DFT results

trigonal InAuTe (P3m1) by r2SCAN+rVV10 → energy above hull (E_hull) 93 meV atom⁻¹, E_coh per atom 3.19 eV per atom, D(E_F) 0.36 per eV per atom, unrenormalized Sommerfeld coefficient γ_0 2.55 mJ/(mol K²), calculated density 9.83 g cm⁻³, formation enthalpy with spin-orbit coupling -0.206 eV per atom
orthorhombic GaMnZr (Amm2) by DFT-r2SCAN → energy above hull (E_hull) 47 meV atom⁻¹, E_coh per atom 4.36 eV per atom, D(E_F) 0.65 per eV per atom, unrenormalized Sommerfeld coefficient γ_0 4.62 mJ/(mol K²), calculated density 7.05 g cm⁻³
orthorhombic IrNdGe2 (Immm) by DFT-r2SCAN (remark: 4f levels left out) → energy above hull (E_hull) 0.0 meV atom⁻¹, D(E_F) 0.34 per eV per atom, unrenormalized Sommerfeld coefficient γ_0 3.20 mJ/(mol K²), calculated density 10.08 g cm⁻³, formation enthalpy with spin-orbit coupling -0.865 eV per atom
rhombohedral Y8BSe4S3 (R-3m) by DFT-r2SCAN → energy above hull (E_hull) 0.0 meV atom⁻¹, E_coh per atom 5.63 eV per atom, D(E_F) 0.28 per eV per atom, unrenormalized Sommerfeld coefficient γ_0 10.6 mJ/(mol K²), calculated density 5.24 g cm⁻³
tetragonal Ga2CuTe4 (P-42m) by r2SCAN+rVV10 → energy above hull (E_hull) 42 meV atom⁻¹, E_coh per atom 3.17 eV per atom, D(E_F) 0.50 per eV per atom, unrenormalized Sommerfeld coefficient γ_0 8.26 mJ/(mol K²), calculated density 5.86 g cm⁻³, formation enthalpy with spin-orbit coupling -0.281 eV per atom
cubic InPdGe (F-43m) by DFT-r2SCAN → energy above hull (E_hull) 100 meV atom⁻¹, E_coh per atom 3.76 eV per atom, D(E_F) 0.32 per eV per atom, unrenormalized Sommerfeld coefficient γ_0 2.25 mJ/(mol K²), calculated density 8.16 g cm⁻³
orthorhombic RuSbTe (Pmn21) by DFT-r2SCAN → energy above hull (E_hull) 92 meV atom⁻¹, E_coh per atom 3.99 eV per atom, D(E_F) 0.48 per eV per atom, unrenormalized Sommerfeld coefficient γ_0 3.36 mJ/(mol K²), calculated density 8.58 g cm⁻³, formation enthalpy with spin-orbit coupling -0.281 eV per atom [measured: RuSbTe (arsenopyrite type, P21/c): density 8.87 g/cm³ (298 K, X-ray density)]
cubic RuCoFeGe (F-43m) by DFT-r2SCAN → energy above hull (E_hull) 47 meV atom⁻¹, E_coh per atom 5.09 eV per atom, D(E_F) 0.22 per eV per atom, unrenormalized Sommerfeld coefficient γ_0 2.12 mJ/(mol K²), calculated density 9.57 g cm⁻³
orthorhombic Cu2PdY3 (Cmmm) by DFT-r2SCAN → energy above hull (E_hull) 34 meV atom⁻¹, E_coh per atom 4.48 eV per atom, D(E_F) 0.64 per eV per atom, unrenormalized Sommerfeld coefficient γ_0 9.00 mJ/(mol K²), calculated density 6.59 g cm⁻³
trigonal GaCrTiC (P-3m1) by DFT-r2SCAN → energy above hull (E_hull) 91 meV atom⁻¹, E_coh per atom 5.12 eV per atom, D(E_F) 0.37 per eV per atom, unrenormalized Sommerfeld coefficient γ_0 3.48 mJ/(mol K²), calculated density 5.86 g cm⁻³
rhombohedral Rh3Mn3Se8 (R-3m) by DFT-r2SCAN → energy above hull (E_hull) 30 meV atom⁻¹, E_coh per atom 3.97 eV per atom, D(E_F) 0.22 per eV per atom, unrenormalized Sommerfeld coefficient γ_0 7.4 mJ/(mol K²), calculated density 6.23 g cm⁻³
hexagonal AuPt2Mg3La3 (P-62m) by DFT-r2SCAN → energy above hull (E_hull) 0.0 meV atom⁻¹, E_coh per atom 4.40 eV per atom, D(E_F) 0.74 per eV per atom, unrenormalized Sommerfeld coefficient γ_0 15.66 mJ/(mol K²), calculated density 8.28 g cm⁻³, formation enthalpy with spin-orbit coupling -0.876 eV per atom
triclinic Ni4Mn2Zr3 (P-1) by DFT-r2SCAN → energy above hull (E_hull) 33 meV atom⁻¹, E_coh per atom 5.02 eV per atom, D(E_F) 0.82 per eV per atom, unrenormalized Sommerfeld coefficient γ_0 17.37 mJ/(mol K²), calculated density 7.78 g cm⁻³
hexagonal Al3RhGd2 (P63/mmc) by DFT-r2SCAN → energy above hull (E_hull) 0.0 meV atom⁻¹, E_coh per atom 4.79 eV per atom, D(E_F) 0.37 per eV per atom, unrenormalized Sommerfeld coefficient γ_0 5.16 mJ/(mol K²), calculated density 7.09 g cm⁻³
orthorhombic Sn2AgSr (Cmcm) by DFT-r2SCAN → energy above hull (E_hull) 5 meV atom⁻¹, E_coh per atom 3.26 eV per atom, D(E_F) 0.31 per eV per atom, unrenormalized Sommerfeld coefficient γ_0 2.92 mJ/(mol K²), calculated density 6.44 g cm⁻³, formation enthalpy with spin-orbit coupling -0.460 eV per atom
1T-palladium diselenide (PdSe2) by r2SCAN+rVV10 → energy above hull (E_hull) 0.0 meV atom⁻¹, E_coh per atom 3.61 eV per atom, D(E_F) 0.39 per eV per atom, unrenormalized Sommerfeld coefficient γ_0 2.79 mJ/(mol K²), calculated density 7.36 g cm⁻³ [measured: PdSe2 (distorted pyrite-type orthorhombic, Pbca): density 6.77 g/cm³]